We ran PBE on CsCl-type YPd and found that its total magnetic moment is 0.00 μB per formula unit.
When monoclinic Cu2SnTaTe5 (C2, no. 5) is calculated with r2SCAN+rVV10, the magnetic moment is 0.00 μB/formula unit.
When orthorhombic Mn2SiSe4 (Cmmm, no. 65) is calculated with TM, the total magnetic moment is 0.00 μB/formula unit.
We ran r2SCAN on rhombohedral CuCo (R-3m, no. 166) (remark: other calculations of this phase find no net moment) and found that its total spin moment is 1.79 μB/formula unit.
When tetragonal NdZnSbO (P4/nmm, no. 129) is calculated with HSEsol (remark: 4f moments left out), the total magnetic moment is 0.00 μB per formula unit.
We ran r2SCAN-L on orthorhombic KNp2S6 (Immm, no. 71) (remark: another spin order may be lower) and found that its net magnetic moment is 7.00 μB per formula unit.
When Fe7Ni5 (Cmmm) is calculated with r2SCAN, the total magnetic moment is 23.43 μB per formula unit.
We ran PBE+U on LaAc3Fe4O12 (Pm) and found that its net moment m per formula unit is 0.00 Bohr magnetons.
When tetragonal LiPtNiF6 (P4_2nm, no. 102) is calculated with r2SCAN (remark: another spin order may be lower), the net magnetic moment is 1.01 μB/formula unit.
We ran mTASK on K2CrOCl5 (Cm) (remark: another spin order may be lower) and found that its magnetic moment is 1.00 μB/formula unit.
When monoclinic VTe2 is calculated with r2SCAN+D3(BJ), the magnetic moment per formula unit is 1.45 μB.
When trigonal ScC3Bi4 (P3m1, no. 156) is calculated with r2SCAN+rVV10, the net magnetic moment is 0.00 μB/formula unit.
When orthorhombic ScMg2NiAl2 (Cmcm, no. 63) is calculated with PBE, the net magnetic moment is 0.00 μB/formula unit.
We ran r2SCAN+rVV10 on orthorhombic SrP6N12H4 (Fmm2, no. 42) and found that its net moment m per formula unit is 0.00 Bohr magnetons.
When MnAu3Mg (P21/m) is calculated with HISS (remark: another spin order may be lower), the total magnetic moment is 4.57 μB/formula unit.
When Rb2PaOs3O12 (C2) is calculated with r2SCAN, the total spin moment is 0.00 μB/formula unit.
When BaLa2ZnO5 (I4/mcm) is calculated with r2SCAN, the magnetic moment is 0.00 μB/formula unit.
We ran SCAN on Cs2MoF5 (P4/mmm) (remark: not the ground state) and found that its total spin moment is 3.00 μB/formula unit.
When Mo6AgC (R-3m) is calculated with r2SCAN, the net moment m per formula unit is 0.00 Bohr magnetons.
We ran r2SCAN on TlVOF4 (P21/c) and found that its total spin moment is 0.00 μB/formula unit.
When orthorhombic Ag2PuO4 (Cmmm, no. 65) is calculated with r2SCAN+U, the total spin moment is 2.00 μB per formula unit.
When YMnO3 (P63cm) is calculated with revPBE, the net magnetic moment is 1.33 μB/formula unit.
When orthorhombic MoI2 (Cmce, no. 64) is calculated with HSE06 (remark: it relaxed far from the starting structure), the total spin moment is 0.00 μB/formula unit.
We ran r2SCAN+rVV10 on monoclinic Tl2HfSeS2 (P2_1/m, no. 11) and found that its net moment per formula unit is 0.00 μB.
When tetragonal Ti2CoIr (P4/mmm, no. 123) is calculated with r2SCAN, the net moment is 0.00 μB/formula unit.
We ran r2SCANh on La11TcTe11S6I (Cm) (remark: the magnetic order is undecided) and found that its magnetic moment is 1.00 μB/formula unit.
We ran PBEsol on rhombohedral MgFe6Ge4 (R-3m, no. 166) (remark: doubtful; other calculations of this phase find no net moment) and found that its net magnetic moment is 9.63 μB per formula unit.
We ran SCAN on hexagonal Ti3Co3GeSi2 (P-62m, no. 189) (remark: another spin order may be lower) and found that its magnetic moment per formula unit is 1.31 μB.
We ran PBE+U on rhombohedral LuCrO3 (R-3c, no. 167) and found that its total spin moment per formula unit is 0.00 μB.
We ran r2SCAN on Ni2PtZnAl2 (P-3m1) and found that its magnetic moment is 0.00 μB/formula unit.
We ran PBE+U on rhombohedral NiBi2PbO6 (R3, no. 146) (remark: other calculations of this phase find no net moment) and found that its magnetic moment is 2.0 μB/formula unit.
When tetragonal Sc2InN2 (I4/mmm, no. 139) is calculated with r2SCAN, the total spin moment is 0.00 μB/formula unit.